Computed values

Task: estimate the r2SCAN shifted to the HSE06 gap result for Ba<sub>2</sub>La<sub>2</sub>Ge<sub>4</sub>O<sub>13</sub> (space group #15).
Answer: refractive index at long wavelengths 1.81, electronic permittivity 3.27, refractive index at 589 nm 1.83, birefringence at long wavelengths 0.030, birefringence at 589 nm 0.031 and Abbe number 49

Task: estimate the r2SCAN+U result for double perovskite Ba<sub>2</sub>MnMoO<sub>6</sub> (at 300 K).
Answer: frequency below which heat is carried in 100 nm grains (50%) 93 cm-1 and frequency below which heat is carried in 100 nm grains (90%) 232 cm-1

Q: What does DFT (r2SCAN) give for La<sub>5</sub>Cu<sub>4</sub>Zn (space group #123)?
A: The reflectance (450 nm) is 55 %, the reflectance (550 nm) is 54 %, the reflectance (633 nm) is 54 % and the reflectance (650 nm) is 54 %.

Q: What does r2SCAN+rVV10 give for Rb2Cu2MnTe4 (space group C2/m)?
A: The magnetisation is 0.16 T and the spin polarisation at Fermi level is 46 %.

Task: estimate the DFT (r2SCAN) result for Ni<sub>12</sub>GeSb<sub>3</sub> (space group #123).
Answer: electrons per atom (filled shells, Sb 5s) 1.6, band centre from the Fermi level (filled shells, Sb 5s) -11.17 eV, electrons per atom (filled shells, Sb 5p) 3.5 and band centre from the Fermi level (filled shells, Sb 5p) -5.58 eV

Q: What does DFT (r2SCAN) give for C in place of N at the interface of Pt(001) on GaN(0001) (1.42×10¹⁴ per cm²) (remark: an idealized interface; this method failed its lab check on Si and Ge)?
A: The energy relative to the main interface site (in place of N, in the interior of GaN) is 0.72 eV, the energy relative to the main interface site (in place of N, in the sixth atomic layer of GaN) is 0.65 eV, the energy relative to the main interface site (in place of N, in the fourth atomic layer of GaN) is 0.53 eV, the energy relative to the main interface site (in place of N, in the second atomic layer of GaN) is 0.00 eV and the energy relative to the main interface site (in place of N, in the interface) is 0.12 eV.

Task: estimate the DFT (r2SCAN) result for L10 PdAg (101).
Answer: work function 4.84 eV

Q: What does DFT (PBEsol) give for Sr<sub>2</sub>GaPO<sub>6</sub> (space group #87) (on the lattice of Sr2GaSbO6)?
A: The calculated band gap is 0.64 eV.

Task: estimate the r2SCAN+rVV10 result for Cd<sub>3</sub>Te<sub>2</sub>Br<sub>2</sub> (space group #115).
Answer: density 5.36 g/cm³, energy above competing phases 54 meV/atom and cohesive energy 2.40 eV/atom

Task: estimate the DFT (r2SCAN) result for Ba<sub>2</sub>LaCu<sub>2</sub>NbO<sub>8</sub> (space group #140).
Answer: mean spins with what they induce (Cu) 0.63 μB

Q: What does r2SCAN+rVV10 with HSE06 band edges give for Hf on Mo's site in 2H-MoS2 (space group P63/mmc)?
A: The unpaired electrons (charge 0) is 0.00, the unpaired electrons (charge -1) is 1 and the unpaired electrons (charge -2) is 0.00.

Q: What does DFT (r2SCAN) give for Ga<sub>5</sub>Ge (space group #65)?
A: The field gradient Vzz (Ge) is 4.12 ×10²¹ V/m², the field gradient's asymmetry (Ge) is 0.05, the quadrupole coupling size (Ge) is 19.5 MHz and the highest NQR line (Ge) is 3.25 MHz.

Task: estimate the DFT-LDA result for Zr<sub>2</sub>TiSe<sub>3</sub>Te<sub>3</sub> (space group #156).
Answer: lowest optical phonon at the zone centre (negative if imaginary) 23.81 cm⁻¹

Q: What does DFT (r2SCAN) give for SrPt<sub>4</sub>In (space group #216)?
A: The electrons per atom (filled shells, Pt 5d) is 9.1, the band centre from the Fermi level (filled shells, Pt 5d) is -3.03 eV, the electrons per atom (filled shells, In 5s) is 1.5, the band centre from the Fermi level (filled shells, In 5s) is -4.80 eV, the electrons per atom (filled shells, In 5p) is 1.8 and the band centre from the Fermi level (filled shells, In 5p) is -3.79 eV.

Task: estimate the DFT (r2SCAN) result for RbLiMo<sub>3</sub>O<sub>10</sub> (space group #62).
Answer: nearest neighbours (Mo–O) 1.70 Å, nearest neighbours (Li–O) 1.90 Å and nearest neighbours (Rb–O) 2.95 Å

Task: estimate the DFT (r2SCAN) result for Sr<sub>2</sub>GaAl<sub>3</sub> (space group #25).
Answer: states at the Fermi level 0.45 per eV per atom

Q: What does r2SCAN with HSE06 band edges give for Li<sub>Mg</sub> in MgHgSi<sub>2</sub>P<sub>4</sub> (space group #82) (in the growth that favours it most)?
A: The formation energy with Fermi level in mid gap is 0.36 eV.

Q: What does DFT (r2SCAN) give for HfRhAuZn (space group #119)?
A: The permittivity at 633 nm (ε1) is 6.8 and the permittivity at 633 nm (ε2) is 27.

Task: estimate the r2SCAN+rVV10 result for TaTeS (space group #11).
Answer: states at Fermi level with spin-orbit coupling 0.49 per eV per atom

Task: estimate the DFT (r2SCAN) result for BaNiIrAs<sub>2</sub> (space group #119).
Answer: states at Fermi level with spin-orbit coupling 0.65 per eV per atom

Q: What does r2SCAN with HSE06 band edges give for N<sub>i</sub> in SrSi<sub>7</sub>N<sub>10</sub> (space group #7) (in the growth that favours it most)?
A: The formation energy with Fermi level at valence band top (charge +2) is 1.33 eV, the formation energy with Fermi level at valence band top (charge +1) is 2.52 eV, the formation energy with Fermi level at valence band top (charge 0) is 4.12 eV, the formation energy with Fermi level at valence band top (charge -1) is 6.97 eV and the formation energy with Fermi level at valence band top (charge -2) is 10.83 eV.

Q: What does r2SCAN with HSE06 band edges give for N on O's site in Ba2Bi2O5 (space group P21/c) (site 2a at 0 0 0) (remark: further charges may be stable)?
A: The zero phonon line (electron capture at charge 0) is 1.74 eV, the relaxation energy (electron capture at charge 0) is 0.74 eV, the mean phonon energy (electron capture at charge 0) is 38 meV, the lower bound on the Huang Rhys factor (electron capture at charge 0) is 19.6, the classical barrier to nonradiative capture (electron capture at charge 0) is 0.34 eV and the emission peak if radiative (electron capture at charge 0) is 1.00 eV.

Q: What does hybrid DFT (HSE06) give for FeInF<sub>6</sub> (space group #163)?
A: The electronic permittivity is 2.38, the refractive index is 1.54, the birefringence is 0.032, the reflectance below the gap is 0.046 and the electronic polarisability is 7.89 Å³ per formula unit.

Task: estimate the HSE06+SOC result for holes in SrCuAs (space group #194).
Answer: highest power factor over relaxation time (with a coefficient of at least 100 microvolt per K, 300 K) 3.5 ×10¹⁰ W/(m K² s)